PtRuO4 in I41md was studied in r2SCAN meta-GGA, where its E_coh with spin-orbit coupling equals 4.71 eV/atom.
K2PtCl6-type Rb₂HfCl₆ was studied in r2SCAN+rVV10, where its E_coh with spin-orbit coupling equals 4.10 eV/atom.
Within r2SCAN meta-GGA, Rb₃KOs₂O₈ in #164 is found to have an E_coh with spin-orbit coupling of 4.46 eV/atom.
La3FeWO6S3 in P63/m was studied in r2SCAN meta-GGA, where its E_coh with spin-orbit coupling equals 6.24 eV/atom.